We ran HSE06 on tetragonal TiGeO₄ [P-42₁m, No. 113] and found that its volume of the unit cell is 117.6 Å³, its number of atoms in the cell is 12 and its volume per atom is 9.800 Å³.

When kaolinite (H₄Al₂Si₂O₉) is calculated with rev-vdW-DF2, the volume of the unit cell (17 atoms) is 165.4 Å³ and the volume per atom is 9.731 Å³.

When MgY2Al [Fm-3m] is calculated with LDA, the volume of the unit cell (16 atoms) is 374.3 Å³ and the volume per atom is 23.40 Å³.

We ran PBE on chalcopyrite zinc silicon arsenide and found that its volume of the unit cell is 356.1 Å³ and its number of atoms in the cell is 16.

When KNa2VO4 [I-42m] is calculated with PBEsol, the volume of the unit cell is 240.0 Å³ and the number of formula units Z is 2.

We ran PET-MAD-S 1.6 (machine-learned potential) on chalcopyrite copper indium sulfide and found that its volume of the unit cell is 339.4 Å³ and its number of formula units Z is 4.

When monoclinic C₇H₄BrNSe [P2₁, No. 4] is calculated with SevenNet-0+D3(BJ) (machine-learned potential), the volume of the unit cell (28 atoms) is 351.4 Å³.

When cubic Ti₂MoRu [Fm-3m, No. 225] is calculated with r2SCAN, the volume of the unit cell is 239.7 Å³ and the number of formula units Z is 4.

We ran LDA on SrLa [R-3m] and found that its volume of the unit cell (hexagonal axes) is 231.2 Å³, its number of atoms in the cell is 6 and its volume per atom is 38.53 Å³.

We ran PBEsol on hexagonal Ti₂Co₃Ge [P6₃/mmc, No. 194] and found that its volume of the unit cell (12 atoms) is 147.7 Å³.

When cubic Ru₂TaSi [Fm-3m, No. 225] is calculated with r2SCAN, the volume of the unit cell (Z = 4) is 227.5 Å³.

We ran r2SCAN on orthorhombic Th₄Ni₃Pt [Amm2, No. 38] and found that its volume of the unit cell (16 atoms) is 360.6 Å³ and its volume per atom is 22.54 Å³.

When cubic Sr₃SnS [Pm-3m, No. 221] is calculated with vdW-DF2, the volume of the unit cell (Z = 1) is 190.5 Å³.

When trigonal ScAlN₂ [P3m1, No. 156] is calculated with PBE, the volume of the unit cell (8 atoms) is 100.4 Å³.

We ran MACE-MPA-0 (machine-learned potential) on tetragonal NaGa₄ [I4/mmm, No. 139] and found that its volume of the unit cell (Z = 2) is 209.5 Å³.

When trigonal GeBiSb₃Te₇ [P3m1, No. 156] is calculated with LDA, the volume of the unit cell (12 atoms) is 363.3 Å³.

When trigonal TaRh₂B₂ [P3₁, No. 144] is calculated with r2SCAN, the volume of the unit cell (Z = 3) is 183.8 Å³.

We ran TPSS on TaTiCN [P-6m2] and found that its volume of the unit cell (Z = 2) is 86.41 Å³.

We ran PET-OMat-S+D3(BJ) (machine-learned potential) on W2SSe3 [P2/m] and found that its volume of the unit cell is 232.6 Å³ and its number of formula units Z is 2.

When cubic TaWNb₂ [F-43m, No. 216] is calculated with r2SCAN, the volume of the unit cell (16 atoms) is 277.6 Å³.

We ran PBEsol on orthorhombic ZrTaZn [Imma, No. 74] and found that its volume of the unit cell (12 atoms) is 217.4 Å³.

We ran PET-OMat-S (machine-learned potential) on SrNbO2 [R-3m] and found that its volume of the unit cell (hexagonal axes, 12 atoms) is 159.2 Å³.

We ran HISS on hexagonal KCaYF₆ [P-6, No. 174] and found that its volume of the unit cell is 119.1 Å³ and its number of formula units Z is 1.

We ran r2SCAN+rVV10 on monoclinic Zr₄Se₇S [Cm, No. 8] and found that its volume of the unit cell (24 atoms) is 616.3 Å³.

We ran rev-vdW-DF2 on tetragonal Cs₂TeCl₄Br₂ [I4/mmm, No. 139] and found that its volume of the unit cell (Z = 2) is 605.6 Å³.

We ran MACE-MPA-0+D3(BJ) (machine-learned potential) on trigonal zirconium silicate (ZrSiO₄) [P312, No. 149] and found that its volume of the unit cell (12 atoms) is 286.0 Å³.

When NbIrCo2 [Amm2] is calculated with r2SCAN, the volume of the unit cell (16 atoms) is 207.2 Å³ and the volume per atom is 12.95 Å³.

When orthorhombic CoNiAl₂ [Cmcm, No. 63] is calculated with PBE, the volume of the unit cell is 190.2 Å³ and the number of formula units Z is 4.

We ran optB86b-vdW on orthorhombic BiBr₂F [Immm, No. 71] and found that its volume of the unit cell (8 atoms) is 238.6 Å³.

We ran LDA on hexagonal WMoSe₄ [P-6m2, No. 187] and found that its volume of the unit cell is 116.5 Å³ and its number of atoms in the cell is 6.

We ran r2SCAN on ferroelectric RbH2PO4 [Fdd2] and found that its volume of the unit cell (64 atoms) is 851.2 Å³.

We ran HSE06 on β-RbCuC₂ and found that its volume of the unit cell (Z = 1) is 103.5 Å³ and its volume per atom is 25.87 Å³.